{"compound": "Pt2AgS3", "space_group": "P-3m1", "method": "TPSSh", "cell volume (Z = 2) [Å³]": 224.8, "volume per atom [Å³]": 18.74}
{"compound": "Mo6CuAl", "space_group": "Pm-3", "method": "r2SCAN", "unit cell volume (8 atoms) [Å³]": 119.1, "volume per atom [Å³]": 14.89}
{"compound": "ordered Mg₀.₂₅Zn₀.₇₅O", "space_group": "No. 156", "method": "MACE-MPA-0 (machine-learned potential)", "cell volume [Å³]": 98.79, "number of atoms in the cell": 8}
{"compound": "La2Pt2Ag", "space_group": "P4/mbm", "method": "r2SCAN", "unit cell volume [Å³]": 242.4, "number of atoms in the cell": 10}
{"compound": "Al₂Ga₃InP₆", "space_group": "No. 8", "method": "GFN1-xTB (tight binding)", "unit cell volume [Å³]": 541.5, "number of atoms in the cell": 24, "volume per atom [Å³]": 22.56}
{"compound": "AlAuC₂Nb₄", "space_group": "No. 187", "method": "PBEsol", "unit cell volume (Z = 1) [Å³]": 116.1}
{"compound": "Al₂AsBi", "space_group": "No. 21", "method": "r2SCAN", "volume of the conventional unit cell (Z = 6) [Å³]": 650.5}
{"compound": "AlCNZr", "space_group": "No. 123", "method": "PBEsol", "unit-cell volume (4 atoms) [Å³]": 44.18}
{"compound": "rock-salt TiC", "space_group": "Fm-3m", "method": "SevenNet-0 (machine-learned potential)", "volume of the conventional unit cell (8 atoms) [Å³]": 81.48}
{"compound": "Ag2Se", "space_group": "P4212", "method": "r2SCAN+D4", "unit cell volume (6 atoms) [Å³]": 135.0}
{"compound": "CdN₂Si", "space_group": "No. 119", "method": "PET-OMat-S (machine-learned potential)", "unit cell volume (Z = 2) [Å³]": 162.1}
{"compound": "Be₂STe₃Zn₂", "space_group": "No. 160", "method": "LDA", "unit cell volume (hexagonal axes) [Å³]": 528.2, "number of formula units Z": 3}
{"compound": "Cs₂Mn₃NaSn₃", "space_group": "No. 191", "method": "r2SCAN", "unit cell volume [Å³]": 714.1, "number of formula units Z": 2}
{"compound": "FePdPtV", "space_group": "No. 119", "method": "mBEEF", "remark": "doubtful", "cell volume V [Å³]": 110.2, "number of atoms in the cell": 8}
{"compound": "GeMoCSn", "space_group": "Pmm2", "method": "PBEsol", "unit-cell volume (Z = 1) [Å³]": 75.17}
{"compound": "ordered Mg₀.₂Zn₀.₈S", "space_group": "No. 160", "method": "r2SCAN", "cell volume V (hexagonal axes, 30 atoms) [Å³]": 604.1}
{"compound": "BiGa₂O₅", "space_group": "No. 14", "method": "r2SCAN+rVV10", "volume of the conventional unit cell (Z = 8) [Å³]": 723.8, "volume per atom [Å³]": 11.31}
{"compound": "AsCoPd", "space_group": "No. 216", "method": "SOGGA", "volume of the unit cell (Z = 4) [Å³]": 172.4, "volume per atom [Å³]": 14.37}
{"compound": "Ge₂InY₂", "space_group": "No. 65", "method": "r2SCAN", "unit-cell volume [Å³]": 234.4, "number of atoms in the cell": 10}
{"compound": "CdS", "space_group": "R3m", "method": "PET-MAD-S 1.6 (machine-learned potential)", "cell volume (hexagonal axes) [Å³]": 456.6, "number of atoms in the cell": 18}
{"compound": "CsGdTe₃Zn", "space_group": "No. 63", "method": "r2SCAN+D4", "volume of the unit cell [Å³]": 879.6, "number of formula units Z": 4}
{"compound": "Nb₃Se₄", "space_group": "No. 176", "method": "LDA", "unit-cell volume [Å³]": 289.9, "number of atoms in the cell": 14}
{"compound": "GeO₇Ta₂", "space_group": "No. 52", "method": "r2SCAN+rVV10", "volume of the conventional unit cell (40 atoms) [Å³]": 437.2}
{"compound": "germanium carbide", "space_group": "No. 8", "method": "PBEsol", "cell volume V [Å³]": 195.8, "number of atoms in the cell": 16}